Simulation summary

## RuPS(001) (No. 14), film 10.8 angstroms in thickness
HISS results
surface ionization energy: 5.8 eV

## PbSb2Te4(10-14) (No. 166), Te termination above Sb, from the bulk band edges
HSE results
surface ionization energy: 4.8 eV